Compound; Symmetry; Method; Result
ThRb3F7; Cm; r2SCAN; "nearest neighbours (Th–F) 2.29 Å; nearest neighbours (Rb–F) 2.75 Å"
BiBaK; P63/mmc; r2SCAN+rVV10; "nearest neighbours (Ba–Bi) 3.51 Å; nearest neighbours (K–K) 3.74 Å"